{"formula": "CsVOF3", "sg": "Pbam", "xc": "r2SCAN+U", "quadrupole coupling size (V) [MHz]": 5.83, "highest NQR line (V) [MHz]": 1.24, "field gradient Vzz (O) [×10²¹ V/m²]": -2.40, "field gradient's asymmetry (O)": 0.51, "quadrupole coupling size (O) [MHz]": 1.49, "highest NQR line (O) [MHz]": 0.426}
{"formula": "Sc2Mn2Sn2C", "sg": "C2/m", "xc": "DFT-r2SCAN", "quadrupole coupling size (Mn) [MHz]": 49.9, "highest NQR line (Mn) [MHz]": 14.9, "field gradient Vzz (Sn) [×10²¹ V/m²]": -15.4, "field gradient's asymmetry (Sn)": 0.64, "field gradient Vzz (C) [×10²¹ V/m²]": -0.63, "field gradient's asymmetry (C)": 0.49}
{"formula": "BaAu2GaSn", "sg": "I-4m2", "xc": "DFT-r2SCAN", "quadrupole coupling size (Ga) [MHz]": 13.6, "highest NQR line (Ga) [MHz]": 6.80, "field gradient Vzz (Sn) [×10²¹ V/m²]": -11.3, "field gradient's asymmetry (Sn)": 0.00}
{"formula": "BaSrTa2O7", "sg": "Immm", "xc": "DFT-r2SCAN", "quadrupole coupling size (Ta) [MHz]": 1116, "highest NQR line (Ta) [MHz]": 233}
{"formula": "LaMg2Rh2", "sg": "I4/mmm", "xc": "DFT-r2SCAN", "quadrupole coupling size (Mg) [MHz]": 0.780, "highest NQR line (Mg) [MHz]": 0.234, "field gradient Vzz (Rh) [×10²¹ V/m²]": -3.05, "field gradient's asymmetry (Rh)": 0.00}
{"formula": "Rb2BaNpO5", "sg": "Immm", "xc": "r2SCAN+U", "quadrupole coupling size (Ba) [MHz]": 91.1, "highest NQR line (Ba) [MHz]": 46.3}
{"formula": "LaGdH2I4", "sg": "P-6m2", "xc": "r2SCAN+rVV10", "quadrupole coupling size (Gd) [MHz]": 182, "highest NQR line (Gd) [MHz]": 91.2}
{"formula": "La2YCoIn", "sg": "P4/mmm", "xc": "DFT-r2SCAN", "quadrupole coupling size (In) [MHz]": 18.3, "highest NQR line (In) [MHz]": 3.05}
{"formula": "CaCu", "sg": "Cmcm", "xc": "DFT-r2SCAN", "quadrupole coupling size (Cu) [MHz]": 16.1, "highest NQR line (Cu) [MHz]": 9.02}
{"formula": "Tl6SI2Cl2", "sg": "C2/m", "xc": "r2SCAN+rVV10", "quadrupole coupling size (I) [MHz]": 132, "highest NQR line (I) [MHz]": 35.6, "field gradient Vzz (Cl) [×10²¹ V/m²]": -2.50, "field gradient's asymmetry (Cl)": 0.26, "quadrupole coupling size (Cl) [MHz]": 4.95, "highest NQR line (Cl) [MHz]": 2.50}
{"formula": "NaSrHoBr6", "sg": "P-31c", "xc": "r2SCAN+rVV10", "quadrupole coupling size (Sr) [MHz]": 14.7, "highest NQR line (Sr) [MHz]": 2.45, "field gradient Vzz (Br) [×10²¹ V/m²]": -9.99, "field gradient's asymmetry (Br)": 0.75, "quadrupole coupling size (Br) [MHz]": 74.6, "highest NQR line (Br) [MHz]": 40.7}
{"formula": "Mn2TaAl", "sg": "P4/mmm", "xc": "DFT-r2SCAN", "quadrupole coupling size (Ta) [MHz]": 777, "highest NQR line (Ta) [MHz]": 167, "field gradient Vzz (Al) [×10²¹ V/m²]": -1.67, "field gradient's asymmetry (Al)": 0.00, "quadrupole coupling size (Al) [MHz]": 5.93, "highest NQR line (Al) [MHz]": 1.78}
{"formula": "NaLiTl2Cl8", "sg": "I-4", "xc": "r2SCAN+rVV10", "quadrupole coupling size (Li) [MHz]": 0.074, "highest NQR line (Li) [MHz]": 0.037}
{"formula": "La2NiRhO6", "sg": "C2/m", "xc": "r2SCAN+U", "quadrupole coupling size (Ni) [MHz]": 0.907, "highest NQR line (Ni) [MHz]": 0.466, "field gradient Vzz (Rh) [×10²¹ V/m²]": -17.0, "field gradient's asymmetry (Rh)": 0.02}
{"formula": "NaSrYCl6", "sg": "P-31c", "xc": "r2SCAN+rVV10", "quadrupole coupling size (Sr) [MHz]": 21.9, "highest NQR line (Sr) [MHz]": 3.65, "field gradient Vzz (Y) [×10²¹ V/m²]": 1.40, "field gradient's asymmetry (Y)": 0.00, "field gradient Vzz (Cl) [×10²¹ V/m²]": -4.32, "field gradient's asymmetry (Cl)": 0.69}
{"formula": "C3H11Br3InNSi", "sg": "P2_1/c", "xc": "r2SCAN+rVV10", "quadrupole coupling size (In) [MHz]": 42.3, "highest NQR line (In) [MHz]": 6.98, "field gradient Vzz (Si) [×10²¹ V/m²]": 7.18, "field gradient's asymmetry (Si)": 0.05}
{"formula": "TaCoRu", "sg": "P6_3/mmc", "xc": "DFT-r2SCAN", "quadrupole coupling size (Co) [MHz]": 78.5, "highest NQR line (Co) [MHz]": 16.8, "field gradient Vzz (Ru) [×10²¹ V/m²]": -0.07, "field gradient's asymmetry (Ru)": 0.00, "quadrupole coupling size (Ru) [MHz]": 0.750, "highest NQR line (Ru) [MHz]": 0.225}
{"formula": "LaRu2RhB2", "sg": "Cmmm", "xc": "DFT-r2SCAN", "quadrupole coupling size (B) [MHz]": 0.294, "highest NQR line (B) [MHz]": 0.152}
{"formula": "LaCoGeSi2", "sg": "I4mm", "xc": "DFT-r2SCAN", "quadrupole coupling size (Co) [MHz]": 18.8, "highest NQR line (Co) [MHz]": 4.02, "field gradient Vzz (Ge) [×10²¹ V/m²]": -5.97, "field gradient's asymmetry (Ge)": 0.00, "quadrupole coupling size (Ge) [MHz]": 28.3, "highest NQR line (Ge) [MHz]": 4.71}
{"formula": "La2NCl3", "sg": "Ibam", "xc": "DFT-r2SCAN", "quadrupole coupling size (N) [MHz]": 0.335, "highest NQR line (N) [MHz]": 0.257}
{"formula": "monoclinic double perovskite strontium cobalt tungstate", "xc": "r2SCAN+U", "quadrupole coupling size (Co) [MHz]": 103, "highest NQR line (Co) [MHz]": 22.2, "field gradient Vzz (W) [×10²¹ V/m²]": 1.44, "field gradient's asymmetry (W)": 0.57}
{"formula": "Co3Ni3Ir", "sg": "P6_3/m", "xc": "DFT-r2SCAN", "quadrupole coupling size (Ni) [MHz]": 3.90, "highest NQR line (Ni) [MHz]": 1.95}
{"formula": "AgCu2GeS4", "sg": "I-42m", "xc": "DFT-r2SCAN", "quadrupole coupling size (S) [MHz]": 20.2, "highest NQR line (S) [MHz]": 10.1}
{"formula": "VW4Al", "sg": "C2/m", "xc": "DFT-r2SCAN", "quadrupole coupling size (Al) [MHz]": 0.363, "highest NQR line (Al) [MHz]": 0.101}